{"compound": "Eu2Nb2O7", "space_group": "Fd-3m", "method": "r2SCAN meta-GGA", "conventional cell volume [Å³]": 1185, "number of formula units Z": 8}
{"compound": "GaMoNi2", "space_group": "P4/mmm", "method": "r2SCAN meta-GGA", "conventional cell volume [Å³]": 49.55, "number of formula units Z": 1}
{"compound": "AuInSn", "space_group": "Pmn2_1", "method": "HISS+SOC", "conventional cell volume [Å³]": 143.2, "number of atoms in the cell": 6}
{"compound": "cubic AsB", "method": "PBE+D4", "conventional cell volume [Å³]": 108.6, "number of atoms in the cell": 8, "volume per atom [Å³]": 13.58}
{"compound": "Sn3Pb3Si2", "space_group": "P3m1", "method": "MACE-MPA-0 (machine-learned potential)", "conventional cell volume [Å³]": 268.5, "number of formula units Z": 1}
{"compound": "ClF3H2Na6", "space_group": "Cm", "method": "r2SCAN meta-GGA", "conventional cell volume (24 atoms) [Å³]": 344.8}
{"compound": "In2N3Sc", "space_group": "Cc", "method": "MACE-MPA-0 (machine-learned potential)", "conventional cell volume [Å³]": 374.1, "number of atoms in the cell": 24}
{"compound": "TlPdBr3", "space_group": "Cmcm", "method": "r2SCAN+rVV10", "conventional cell volume (Z = 4) [Å³]": 534.8, "volume per atom [Å³]": 26.74}
{"compound": "B8 MgTe", "method": "TPSS", "conventional cell volume (Z = 2) [Å³]": 106.2, "volume per atom [Å³]": 26.56}
{"compound": "Au3BaIn", "space_group": "I4mm", "method": "vdW-DF3-opt2", "conventional cell volume (10 atoms) [Å³]": 255.3}
{"compound": "FeNa3O17Ti7", "space_group": "Cm", "method": "PBE+U", "conventional cell volume (56 atoms) [Å³]": 702.8}
{"compound": "CGeSi6", "space_group": "P3m1", "method": "DFT-LDA", "conventional cell volume (8 atoms) [Å³]": 138.0}
{"compound": "ZnAuF7", "space_group": "Pmma", "method": "r2SCAN+rVV10", "conventional cell volume [Å³]": 250.9, "number of atoms in the cell": 18, "volume per atom [Å³]": 13.94}
{"compound": "wurtzite CdO", "method": "WC", "conventional cell volume (4 atoms) [Å³]": 64.21}
{"compound": "full-Heusler GaRu2Ti", "method": "r2SCAN-L", "conventional cell volume (16 atoms) [Å³]": 225.4}
{"compound": "CNbSiTi", "space_group": "R3m", "method": "DFT (PBE)", "conventional cell volume (hexagonal axes) [Å³]": 164.1, "number of formula units Z": 3}